## trigonal Nb2MoRu9 in P-3m1, trigonal
r²SCAN+rVV10 results
conventional cell volume: 170.8 Å³
number of formula units Z: 1

## Fe2CoSn3 in Cmmm
DFT (r2SCAN) results
conventional cell volume: 219.0 Å³
number of atoms in the cell: 12

## Na2BiSbTe4 in C2/m
PET-OMat-S (machine-learned potential) results
conventional cell volume (Z = 2): 528.9 Å³

## SiGe3 in Cc
DFT (PBE) results
conventional cell volume: 334.9 Å³
number of formula units Z: 4